Within r²SCAN, Cu2GeTe2Se (space group Cmc21) is found to have a r2SCAN BTE mean free path Λ$_{50}$ at 50% thermal conductivity accumulation at 300 K of 66.3 nm and a relative weight of four-phonon processes in the scattering of heat-conducting phonons at 300 K (r2SCAN Boltzmann transport) of 13.1 %.